1. RhSiTe3 (space group R-3), at 300 K: r²SCAN+rVV10 κ_L,a 22 W/mK, κ_ph ∥ b 22 W/mK, κ_L,c 1.5 W/mK